Computed values

Calculations on TaMoC2 (P2) with r2SCAN+SOC yield a cell volume of 43.58 Å³ and a number of formula units Z of 1. With r2SCAN+D3(BJ), we obtain for TaNb2S6H3 (Cm) a cell volume V of 359.6 Å³ and a number of atoms in the cell of 24.